r2SCAN gives Ga3Ca2Ba2 (C2/m) an energy above the convex hull of 103 meV per atom, a cohesive energy Ec of 2.75 eV per atom, a density of states at the Fermi energy of 0.68 per eV per atom, an unenhanced Sommerfeld coefficient γ of 11.13 mJ/(mol K²) and a density of 3.94 g/cc.

r2SCAN predicts that Zn3Mo (Cmmm) has an energy above the convex hull of 110 meV per atom, a cohesive energy Ec of 2.48 eV per atom, a density of states at the Fermi energy of 0.16 per eV per atom, an unenhanced Sommerfeld coefficient γ of 1.56 mJ/(mol K²) and a density of 8.41 g/cc.

r2SCAN+U predicts that MnAc2NaO6 (P21/c) has an energy above the convex hull of 62 meV per atom, a density of states at the Fermi energy of 0.65 per eV per atom, an unenhanced Sommerfeld coefficient γ of 15.3 mJ/(mol K²), a density of 7.88 g/cc and a DFT+SOC formation energy of -2.754 eV per atom.

r2SCAN predicts that Co0.63Zr0.14Y0.12Fe0.11 glass (remark: a learned potential made the glass) has a vibrational contribution to the entropy at 300 K of 4.07 k_B per atom and a phonon zero-point energy of 31.0 meV per atom.

PBEsol+DMFT predicts that HfNiZn2 (F-43m) (on the lattice of HfPdZn2) has an electronic specific heat coefficient of 5.128 mJ/(mol K²).

r2SCAN predicts that Rh2CeTl3S6 (C2/m) has an energy above the convex hull of 70 meV per atom, a cohesive energy Ec of 4.11 eV per atom, a density of states at the Fermi energy of 0.26 per eV per atom, an unenhanced Sommerfeld coefficient γ of 7.3 mJ/(mol K²), a density of 7.13 g/cc and a DFT+SOC formation energy of -0.849 eV per atom.

r2SCAN+rVV10 gives PtOsLa4Br2 (P2/m) an energy above the convex hull of 0.0 meV per atom, a cohesive energy Ec of 5.57 eV per atom, a density of states at the Fermi energy of 0.32 per eV per atom, an unenhanced Sommerfeld coefficient γ of 5.92 mJ/(mol K²), a density of 7.70 g/cc and a DFT+SOC formation energy of -1.230 eV per atom.

PBEsol+DMFT predicts that the Co2Sc7S2 (0 1 0) surface (Imm2) (6.8 Å thick layer) has an electronic specific heat coefficient of 39.62 mJ/(mol K²).